Simulation summary

Crystal; Symmetry; Theory; Result
Al2FeIr2PdTi2; P-4m2, no. 115; r²SCAN; "unit cell volume 111.9 Å³; number of formula units Z 1; volume per atom 13.98 Å³"
SSe3TeZn5; R3m, no. 160; GGA-PBEsol; unit cell volume (hexagonal axes, 30 atoms) 559.5 Å³
As3NaNi5; Cmcm, no. 63; r²SCAN; unit-cell volume (Z = 4) 518.8 Å³
zhangpeishanite (BaClF); -; HSE06; "unit cell volume 141.5 Å³; number of atoms in the cell 6"
Cu16Mg7PtSi8Se24S8; Cm; r2SCANh; conventional cell volume (Z = 2) 2685 Å³
Cl4HgIn2Pb; C2/m, no. 12; r²SCAN; "cell volume V 481.1 Å³; number of formula units Z 2"
C2HfO6; Pa-3, no. 205; r2SCAN+rVV10; "cell volume 479.2 Å³; number of atoms in the cell 36; volume per atom 13.31 Å³"
AcSe2Tl; R-3m, no. 166; TM; cell volume V (hexagonal axes, 12 atoms) 402.9 Å³